TiWN [I41md]
functional: DFT-r2SCAN
volume: 11.9 Å³ per atom

B2P3 [Cm]
functional: DFT-HSE06
calculated band gap: 1.12 eV

rhombohedral ZnCl2 [R-3m]
functional: rev-vdW-DF2
net magnetic moment: 0.00 μB per atom

rhombohedral In6MoO12 [R-3], temperature: 300
functional: Boltzmann equation in PET-MAD, on a structure that the potential relaxed and DFT didn't
mean lattice thermal conductivity at 300 K by the Boltzmann equation in a learned potential: 1.92 W/(m K)
lattice thermal conductivity in its best direction at 300 K by the Boltzmann equation in a learned potential: 2.44 W/(m K)
lattice thermal conductivity in its worst direction at 300 K by the Boltzmann equation in a learned potential: 1.65 W/(m K)
ratio of the best direction's lattice thermal conductivity to the worst's at 300 K by the Boltzmann equation in a learned potential: 1.48
mean lattice thermal conductivity with one isotope of each element at 300 K by the Boltzmann equation in a learned potential: 1.92 W/(m K)
mean width of the phonons, as a share of their frequency, at 300 K by the Boltzmann equation in a learned potential: 6.8 %

orthorhombic Na7(HPO4)2(PO4) [Pmn2_1]
functional: DFT-r2SCAN
density: 2.37 g/cm³
cohesive energy: 4.55 eV/atom

cubic NaPbFe2O6 [Fm-3m], double counting: following, kelvin: 600
functional: PBEsol+DMFT at 600 K
magnetic ions' share of the states at the poorer edge of the gap by DMFT, taken as 0 if there is no gap or a wide band sets it: 0.0 %

YBiO2Br2 [R3m]
functional: DFT-r2SCAN
density: 6.00 g/cm³
energy above competing phases: 81 meV/atom
cohesive energy: 4.61 eV/atom

tetragonal Sc(CN2)F [P4/mbm]
functional: HSE06, of the electrons alone, at long wavelengths
birefringence: 0.376
refractive index: 1.798

zinc-blende GaSb, (001) in-plane biaxial strain of -1.2%
functional: DFT-PBEsol
density: 5.651 g/cm³
mean distance to the nearest neighbour: 2.634 Å
shortest distance from Sb to its first shell of neighbours: 2.634 Å
longest distance from Sb to its first shell of neighbours: 2.634 Å
strain normal to the (001) plane: 1.018 %
observed: unstrained GaSb (F-43m): density 5.613 g/cm³ (300 K)

Cs3AuSe [Pnma]
functional: DFT-PBE
density: 4.00 g/cm³
energy above competing phases: 50 meV/atom
cohesive energy: 2.29 eV/atom

rhombohedral ZnNi3O4 [R-3m], (0001) in-plane biaxial strain of -2%
functional: mBJ
net magnetic moment: 0.00 μB per atom

LaMnO3 [Pnma]
functional: PBEsol+DMFT at 600 K
magnetic ions' share of the states at the poorer edge of the gap by DMFT, taken as 0 if there is no gap or a wide band sets it: 0.0 %
mean lasting moment of the Mn atoms by DMFT: 3.9 μB

monoclinic SnPtSe4 [C2/m], nanosheet, 1L nanosheet
functional: PBE+D3(BJ)
cleavage energy: 0.44 J/m²

orthorhombic CoSiSb [Pmn2_1]
functional: DFT-r2SCAN
density: 6.94 g/cm³
energy above competing phases: 355 meV/atom
cohesive energy: 3.94 eV/atom
states at Fermi level: 0.35 per eV per atom

tetragonal Hf4GaP [P4/mcc]
functional: DFT-r2SCAN
volume: 18.5 Å³ per atom

orthorhombic V6O7F5 [Amm2], Amm2 ordering, 60% unlike pairs
functional: DFT-HSE06
largest spin moment on one atom: 1.570 μB